First-principles data

hexagonal Dy(10-11)/cubic CaTe(100) by r2SCAN+rVV10 -> minimum interfacial distance 3.14 Å, interfacial dipole 0.52 eV
Hg<sub>0.3125</sub>Zn<sub>0.625</sub>Cd<sub>0.0625</sub>S<sub>0.625</sub>Se<sub>0.375</sub>/Hg<sub>0.3125</sub>Zn<sub>0.6875</sub>S<sub>0.9375</sub>Se<sub>0.0625</sub> heterojunction, (110) orientation, at the in-plane lattice constant of Hg<sub>0.3125</sub>Zn<sub>0.6875</sub>S<sub>0.9375</sub>Se<sub>0.0625</sub> by HSE06+SOC -> conduction band offset E<sub>c</sub>(Hg<sub>0.3125</sub>Zn<sub>0.6875</sub>S<sub>0.9375</sub>Se<sub>0.0625</sub>) − E<sub>c</sub>(Hg<sub>0.3125</sub>Zn<sub>0.625</sub>Cd<sub>0.0625</sub>S<sub>0.625</sub>Se<sub>0.375</sub>) 0.0873 eV, valence band offset E<sub>v</sub>(Hg<sub>0.3125</sub>Zn<sub>0.625</sub>Cd<sub>0.0625</sub>S<sub>0.625</sub>Se<sub>0.375</sub>) − E<sub>v</sub>(Hg<sub>0.3125</sub>Zn<sub>0.6875</sub>S<sub>0.9375</sub>Se<sub>0.0625</sub>) 0.278 eV, theoretical band gap E<sub>g</sub> of Hg<sub>0.3125</sub>Zn<sub>0.625</sub>Cd<sub>0.0625</sub>S<sub>0.625</sub>Se<sub>0.375</sub> 1.68 eV, theoretical band gap E<sub>g</sub> of Hg<sub>0.3125</sub>Zn<sub>0.6875</sub>S<sub>0.9375</sub>Se<sub>0.0625</sub> 2.04 eV
TiMo [#221] by r2SCAN -> density ρ 7.62 g/cm^3, energy above the convex hull of competing phases 115 meV atom⁻¹, E<sub>coh</sub> 5.16 eV/atom, N(E<sub>F</sub>) 1.81 per eV per atom
YNiAl [#62] by r2SCAN -> elastic constant C<sub>44</sub> 68.9 GPa, elastic constant C<sub>55</sub> 23.7 GPa, elastic constant C<sub>66</sub> 40.6 GPa
(110)-oriented antiperovskite Mn<sub>3</sub>IrN surface [#221], half a layer of Mn termination above MnIrN by r2SCAN -> outward shift δz of outer Mn atoms with respect to mid-slab -0.31 Å
GaAlO<sub>3</sub> [#155], native O interstitial by r2SCAN with HSE06 band edges (remark: further charges may be stable) -> zero-phonon transition energy for hole capture by the q = -2 defect 3.43 eV, Franck–Condon shift for hole capture at charge -2 1.77 eV, mean energy of the phonons coupled to hole capture by a centre of charge -2 42 meV, HR factor S, lower limit (h⁺ capture, charge state -2) 41.9, classical nonradiative hole-trapping barrier (defect charge -2 before capture) 0.39 eV, emission maximum assuming radiative hole capture by a center of charge -2 1.67 eV
VMoSiC3 [P3m1] by r2SCAN -> electronic DOS in a window of about ±0.4 eV centered on the Fermi energy 0.524 states/eV per atom, spin polarisation near the Fermi level 18.27 %, largest local spin magnetic moment μ<sub>spin</sub> 0.644 Bohr magnetons
cesium tellurite [#150] by OFR2 -> volume per atom 25.7 Å³/atom
Cs<sub>2</sub>Cu<sub>3</sub>ZrF<sub>12</sub> [#166] by r2SCAN+U -> theoretical lowest direct bandgap 2.98 eV
rutile niobium dioxide by r2SCAN -> density ρ 5.87 g/cm^3 [expt.: density 5.9 g/cm³ (rutile type)]
BiVO<sub>3</sub>F [#14] by r2SCAN+U -> 300 K effective density of valence-band states N<sub>V</sub> 1.3e+21 cm⁻³, energy offset ΔE to the next same-spin valence band 0.00 eV, energy separation between the spin-up and spin-down valence-band maxima 1.37 eV
ordered Ba<sub>1.5</sub>Ca<sub>0.5</sub>Sn [#72], at 600 K by r2SCAN -> lattice thermal conductivity 0.51 W/(m·K), lattice thermal conductivity without isotope scattering 0.52 W/(m·K), phonon thermal conductivity κ<sub>ph</sub> in grains of size 100 nm 0.44 W/(m·K), lattice thermal diffusivity (D<sub>lat</sub>) 0.54 mm²/s, volumetric heat capacity at constant volume 0.96 MJ/(m³ K), heat-capacity-weighted relative anharmonic linewidth (% of phonon frequency) 6.2
NiAu<sub>2</sub>GaO<sub>4</sub> [#164] by r2SCAN+U -> number of 3d electrons per nickel atom in filled states 8.1, occupied Ni 3d band centre relative to E<sub>F</sub> -3.23 eV, number of 5d electrons per gold atom in filled states 9.4, occupied Au 5d band centre relative to E<sub>F</sub> -3.81 eV, number of 4s electrons per gallium atom in filled states 0.5, occupied Ga 4s band centre relative to E<sub>F</sub> -7.85 eV
YRhSn<sub>2</sub> [#63] by r2SCAN -> elastic constant C<sub>44</sub> 29.0 GPa, elastic constant C<sub>55</sub> 77.3 GPa, elastic constant C<sub>66</sub> 33.8 GPa
Y2Te2Se [Ibam] by r2SCAN+rVV10 -> electric field gradient V<sub>zz</sub> at Y -5.05 ×10²¹ V/m², Y-site field-gradient asymmetry parameter 0.83, electric field gradient V<sub>zz</sub> at Te 7.62 ×10²¹ V/m², Te-site field-gradient asymmetry parameter 0.83, electric field gradient V<sub>zz</sub> at Se -8.14 ×10²¹ V/m², Se-site field-gradient asymmetry parameter 0.57
K<sub>2</sub>AuBr<sub>2</sub>Cl<sub>2</sub> [#65] by optB86b-vdW -> volume per atom 30.4 Å³/atom
K3SnGe2Br9 [P-3m1] by r2SCAN+rVV10 -> hole effective mass m<sub>h</sub>* in the (001) plane 0.052 m_0, effective hole mass along the crystallographic c axis 0.051 m_0
CsYbBr<sub>3</sub> [#221] by r2SCAN+rVV10 -> compression modulus 26 GPa
calcite lutetium borate, temperature: 100 by Boltzmann equation in r2SCAN -> average κ<sub>L</sub> at 100 K (BTE, r2SCAN) 35.93 W/(m·K), minimum over directions of the lattice thermal conductivity κ<sub>l</sub> at 100 K from r2SCAN Boltzmann transport 34.46 W/(m·K), max-to-min anisotropy ratio of the phonon thermal conductivity at 100 K from r²SCAN BTE calculations 1.13, mean relative spectral width of the phonon modes at 100 K from Boltzmann transport theory at the r²SCAN level 0.38 %, off-diagonal share of the lattice thermal conductivity at 100 K from r2SCAN Boltzmann transport 0.52 %
monoclinic AlNbO4 [C2/m] by revPBE0 -> theoretical E<sub>gap</sub> 5.91 eV
orthorhombic CaSO<sub>4</sub>(010)/cubic BaS(100) heterojunction by r2SCAN+rVV10 with HSE06 band edges -> valence band offset E<sub>v</sub>(CaSO<sub>4</sub>) − E<sub>v</sub>(BaS) -3.36 eV, conduction band offset E<sub>c</sub>(CaSO<sub>4</sub>) − E<sub>c</sub>(BaS) 1.79 eV
Li<sub>4</sub>Ga<sub>3</sub>Si<sub>3</sub>O<sub>12</sub>Br sodalite by r2SCAN -> max. EO coefficient r<sub>ij</sub> 0.79 pm/V, largest product of the cubed refractive index and the Pockels coefficient 3.25 pm/V, highest n³r normalized by the relative permittivity in the field direction 0.61 pm/V, refractive index 1.603
Ni<sub>2</sub>RuPd [#123] by r2SCAN -> absorption cross section per unit volume of a small sphere in water from 400 to 700 nm 8.7 μm²/μm³, absorption cross section per unit volume of a small sphere in water from 700 to 1350 nm 1.8 μm²/μm³
MoFeGa [#189] by r2SCAN -> volume per atom 13.7 Å³/atom
Sr2Ag3Sn2 [C2/m] by r2SCAN -> average Sr Bader charge 1.36 e, average Ag Bader charge -0.50 e, average Sn Bader charge -0.62 e
SrCuP [#194] by r2SCAN -> lattice vibrational free energy at 50 K 31 meV atom⁻¹, lattice vibrational free energy at 100 K 27 meV atom⁻¹, lattice vibrational free energy at 200 K 9 meV atom⁻¹, lattice vibrational free energy at 298 K -20 meV atom⁻¹, lattice vibrational free energy at 600 K -153 meV atom⁻¹, lattice vibrational free energy at 1000 K -389 meV atom⁻¹
KAmNb<sub>4</sub>O<sub>12</sub> [#38] by r2SCAN -> formation energy relative to the convex hull 77 meV atom⁻¹, E<sub>coh</sub> 6.39 eV/atom, density ρ 5.76 g/cm^3, SOC-corrected formation energy -2.894 eV/atom
Zr<sub>3</sub>Ge [#86], at 600 K by r2SCAN -> cutoff frequency for 50% of the phonon heat transport 51 cm-1, cutoff frequency for 90% of the phonon heat transport 136 cm-1
La<sub>3</sub>PtGa<sub>3</sub> [#12] by r2SCAN (remark: metallic, and in good metals electrons carry most of the heat) -> bulk-to-shear modulus ratio 3.98, longitudinal acoustic velocity 3.25 km/s, shear sound velocity 1.41 km/s, v<sub>m</sub> 1.59 km/s, Debye temperature 161 K, minimum lattice thermal conductivity κ<sub>min</sub> 0.39 W/(m·K)
Ti2Ir5GaB2 [P4/mbm] by r2SCAN -> Drude plasma frequency 3.47 eV, root mean square (RMS) electron velocity on the Fermi surface 4.09 ×10⁵ m/s, ρ·λ 17.3 ×10⁻¹⁶ Ω m², smallest principal plasma frequency 1.25 eV, Drude plasma energy (maximum over directions) 5.74 eV, resistivity × MFP along the best axis 6.28 ×10⁻¹⁶ Ω m²
Na<sub>3</sub>Cr<sub>2</sub>TiSe<sub>6</sub> [#12] by r2SCAN -> formation energy relative to the convex hull 12 meV atom⁻¹, E<sub>coh</sub> 3.69 eV/atom, density ρ 4.56 g/cm^3
Co<sub>4</sub>Ti<sub>3</sub>Al [#229] by vdW-DF-cx -> formation enthalpy -0.50 eV/atom